Calculated properties

With r2SCAN meta-GGA, we obtain for Sr2Al2Si2PN5 (No. 1) a cell volume (Z = 1) of 165.3 Å³.

Calculations on Sc2Se2Te (Cm) with rVV10 yield a unit cell volume of 263.3 Å³, a number of formula units Z of 2 and a volume per atom of 26.33 Å³.

With r2SCAN meta-GGA, we obtain for Cd3PtO2(BO3)2 (No. 12) a conventional cell volume of 325.9 Å³ and a number of formula units Z of 2.

With r²SCAN+rVV10, we obtain for PrAuSb2 (No. 129) a unit cell volume of 204.0 Å³ and a number of atoms in the cell of 8.